Calculated properties

Q: What does r2SCAN give for Hg2SiTe4 (I-4)?
A: The unit cell volume is 462.4 Å³, the number of atoms in the cell is 14 and the volume per atom is 33.03 Å³.

Q: What does PET-OMat-S (machine-learned potential) give for tetragonal GeBi2Te4 (#119)?
A: The unit-cell volume (Z = 2) is 479.1 Å³.

Task: estimate the rev-vdW-DF2 result for TiSn2PtSe8 (Cm).
Answer: unit-cell volume (24 atoms) 569.2 Å³ and volume per atom 23.71 Å³

Q: What does HSE06 give for orthorhombic Ga5O6(BO3) (#36)?
A: The unit cell volume is 735.0 Å³, the number of atoms in the cell is 60 and the volume per atom is 12.25 Å³.

Q: What does HISS give for Mg3Hf4Zr2N3 (P-1)?
A: The conventional cell volume (12 atoms) is 208.4 Å³ and the volume per atom is 17.37 Å³.

Q: What does r2SCAN give for rhombohedral Zr4TlC3Sb (#160)?
A: The cell volume V (hexagonal axes) is 460.9 Å³ and the number of atoms in the cell is 27.

Task: estimate the PET-OMat-S (machine-learned potential) result for orthorhombic Ti-Mn-Pd-Cd compound TiMnPdCd (#47).
Answer: cell volume V (Z = 1) 63.38 Å³ and volume per atom 15.84 Å³

Q: What does r2SCAN give for hexagonal LiRh6SiP3 (#187)?
A: The unit cell volume (11 atoms) is 149.9 Å³ and the volume per atom is 13.63 Å³.

Q: What does r2SCAN give for orthorhombic Li2GeSe3 (#44)?
A: The unit cell volume (Z = 2) is 283.0 Å³.

Q: What does PBE give for tetragonal tin iron niobium oxide Sn2FeNbO6 (#123) (remark: not the ground state)?
A: The volume of the unit cell (Z = 1) is 127.2 Å³.

Task: estimate the r2SCAN result for tetragonal Nb-Ir-Pd compound Nb2IrPd (#123).
Answer: conventional cell volume 64.00 Å³ and number of formula units Z 1

Q: What does PBE give for InAlAsSb (Pmm2)?
A: The volume of the unit cell is 236.5 Å³ and the number of formula units Z is 2.

Task: estimate the PET-MAD-S 1.6 (machine-learned potential) result for orthorhombic TiWCN (#25).
Answer: volume of the conventional unit cell (Z = 1) 40.78 Å³ and volume per atom 10.20 Å³

Task: estimate the r2SCAN result for monoclinic Cs2Ag4CdFe6F26 (#12).
Answer: unit cell volume 1194 Å³ and number of formula units Z 2

Q: What does rev-vdW-DF2 give for cubic cesium copper aluminum chloride Cs2CuAlCl6 (#225)?
A: The volume of the unit cell is 996.8 Å³, the number of formula units Z is 4 and the volume per atom is 24.92 Å³.

Q: What does PBEsol give for Nb2AlC MAX phase (#194)?
A: The conventional cell volume (Z = 2) is 114.3 Å³.

Task: estimate the mBEEF result for Ba3Si5 (P-62m).
Answer: conventional cell volume (8 atoms) 228.8 Å³

Q: What does r2SCAN give for orthorhombic Zr-Ga compound ZrGa (#63)?
A: The unit cell volume is 153.9 Å³ and the number of formula units Z is 4.

Task: estimate the r2SCAN result for rhombohedral palladium copper silicide Pd2CuSi4 (#166).
Answer: unit cell volume (hexagonal axes) 317.9 Å³ and number of formula units Z 3

Q: What does r2SCAN give for tetragonal Ta-Rh-Al compound Ta2RhAl5 (#123)?
A: The volume of the unit cell (Z = 1) is 124.7 Å³.

Q: What does PBEsol give for tetragonal InO (indium monoxide) (#92)?
A: The conventional cell volume (Z = 8) is 349.6 Å³.

Task: estimate the r2SCAN+U result for FeP4O12 (P21).
Answer: cell volume (Z = 2) 492.0 Å³

Q: What does MACE-MPA-0 (machine-learned potential) give for Sn7S2Se2Te3 (R-3m)?
A: The volume of the unit cell (hexagonal axes, Z = 3) is 1216 Å³.

Task: estimate the MACE-MPA-0 (machine-learned potential) result for NaTi2O3 (P-3m1).
Answer: cell volume 63.01 Å³ and number of atoms in the cell 6